Simulation summary

formula & symmetry & system & method & result \\
\hline
MgPb$_{3}$O$_{4}$ & P$\bar{4}$3m & - & PBEsol+D3 & E$_{f}$ -1.3 eV/atom \\
Ti$_{3}$Pd$_{3}$GeSi$_{2}$ & P$\bar{6}$2m & - & MS2 & density of states within about 0.2 eV of the Fermi energy 0.509 states/eV per atom \\
PdIn$_{6}$Sn$_{2}$ & Amm2 & - & r²SCAN & E$_{f}$ -0.1 eV/atom \\
MgHf$_{2}$Rh$_{4}$Sn & R$\bar{3}$m & - & r²SCAN & dip position in the reflection spectrum 530 nm; reflectivity at the dip wavelength 37 % \\
Mg$_{3}$BiSb & P3m1 & at 300 K & r²SCAN+rVV10 & lattice thermal conductivity along the a axis 1.3 W m-1 K-1; lattice thermal conductivity along [010] 1.3 W m-1 K-1; κ$_{L}$ along c 1.3 W m-1 K-1 \\
AgCuIn$_{2}$Te$_{4}$ & I$\bar{4}$ & (001) surface plane, a half-occupied layer of Te termination above CuIn, from the bulk band edges & HSE & E$_{vac}$ − E$_{VBM}$ 4.8 eV \\
double perovskite Pr$_{2}$CoTiO$_{6}$ & - & - & r²SCAN+U & largest local spin moment inside an atomic sphere, neglecting 4f moments 2.60 Bohr magnetons; energy difference E$_{non}$-AM − E$_{AM}$ between the most stable non-altermagnetic and altermagnetic orders -4.1 meV per magnetic atom \\
KNa3H4 & I4/mmm & - & r²SCAN + spin-orbit coupling & energy separation of the spin-split valence bands 0.00 meV; valence-band linear Rashba/Dresselhaus spin-splitting coefficient 0.00 eV Å; spin-splitting energy ΔE (CB) 0.00 meV; SOC-induced spin-splitting parameter α (conduction band) 0.00 eV Å \\